Cr2ZrTaO8 [Cmmm]
functional: r²SCAN+U
Re(ε) at 633 nm: 4.6
imaginary part of the dielectric constant at a wavelength of 633 nm: 0.41